Calculated properties

Q: What does r2SCAN give for LaRhAuAl2 (No. 129)?
A: The unit-cell volume (Z = 2) is 197.5 Å³ and the volume per atom is 19.75 Å³.